First-principles data

Compound; Space group; Theory; Result
Bi2Sb2SeTe5; Cm; PET-MAD-S 1.6+D3(BJ) (machine-learned potential); volume of the conventional unit cell (20 atoms) 655.9 Å³
K₂Se₂SnTe; P1̄; r2SCAN+rVV10; volume of the conventional unit cell (12 atoms) 413.3 Å³